First-principles data

With HSE06+D3, we obtain for PtHf₂Se₃Te₃ (Cm) (ε_[100] = +0.8%, uniaxial) a longest distance from Pt to its first shell of neighbours of 2.705 Å and a mean transverse strain of -0.117 %.